Computed values

OFR2 gives CrFeIr2 (space group P2/m, No. 10) (remark: doubtful) a reflectivity at 589 nm of 67.77 %, a n at 589 nm of 5.084, an absorption index k at 589 nm of 5.106, a n at 193 nm of 0.921 and an absorption index k at 193 nm of 2.471.
HSE06+BSE predicts that Al2K2S3Se (space group P1, No. 1) has a reflectivity at 589 nm of 12.78 % and a n at 589 nm of 2.113.
DFT (PBEsol) gives BMnO3 (space group R-3c, No. 167) a reflectivity at 589 nm of 12.82 %, a n at 589 nm of 1.958, an absorption index k at 589 nm of 0.484, a n at 193 nm of 1.627 and an absorption index k at 193 nm of 0.719.
DFT (r2SCAN) predicts that Sc3RhNi2Si2Ge (space group Pm) has a reflectivity at 589 nm of 45.99 %, a n at 589 nm of 3.312, an absorption index k at 589 nm of 2.437, a n at 193 nm of 1.737 and an absorption index k at 193 nm of 2.017.